First-principles data

compound & space group & system & theory & result \\
\hline
Zr$_{2}$Ni$_{17}$ & R$\bar{3}$m, no. 166 & - & r²SCAN & ΔH$_{f}$ -0.15 eV/atom \\
monoclinic InSe & C2/m & I on Se's site, in the growth that favours it most & r2SCAN+rVV10 with HSE06 band edges & formation energy at the VBM for charge state +1 -0.25 eV; formation energy at the VBM for charge state 0 1.31 eV \\